According to AMSET without the carriers' screening of phonons (r2SCAN's bands fitted to HSE06's, with spin-orbit coupling), tungsten(VI) oxytetrabromide (space group I4) (temperature: 600, bands: hse06, carriers: holes, doping: 19) has an AMSET-predicted Seebeck coefficient α at n_h = 10¹⁹ cm⁻³ and T = 600 K of 533 μV K⁻¹, a peak thermoelectric power factor (PF) for holes calculated with AMSET at 600 K of 1.3 μW/(cm K²), an AMSET best-axis power factor S²σ at optimal hole doping at 600 K of 2.4 μW/(cm K²), a best-to-worst-axis S²σ ratio at 600 K from AMSET, at the hole concentration that maximises the best-axis S²σ of 2.3 and a peak p-type ZT at 600 K with an assumed lattice thermal conductivity of 0.08.